Computed values

crystal & space group & method & result \\
\hline
Nb$_{2}$S$_{5}$ & Pmmn & AM05 & volume of the unit cell 388.3 Å³; number of atoms in the cell 14; volume per atom 27.73 Å³ \\
RuNbGe & P-6m2 & SG4 & unit cell volume 45.23 Å³; number of formula units Z 1; volume per atom 15.08 Å³ \\
ordered K$_{0.5}$Li$_{0.5}$NdMo$_{2}$O$_{8}$ & C2/c & r2SCAN meta-GGA & unit cell volume 1333 Å³; number of atoms in the cell 96 \\
TaGaOCl4 & C2 & r2SCAN+rVV10 & unit-cell volume (Z = 2) 318.7 Å³; volume per atom 22.77 Å³ \\
CdMg$_{3}$Te$_{4}$ & P-43m & r2SCAN+rVV10 & conventional cell volume 269.4 Å³; number of formula units Z 1 \\
cubic HfPbO$_{3}$ & - & DFT-LDA & unit cell volume 68.11 Å³; number of formula units Z 1 \\
NiMg$_{7}$O$_{8}$ & P4/mmm & HSE06 hybrid DFT & cell volume V 147.8 Å³; number of formula units Z 1; volume per atom 9.240 Å³ \\
ZnIrMg & Imma & r2SCAN meta-GGA & unit cell volume (12 atoms) 187.9 Å³ \\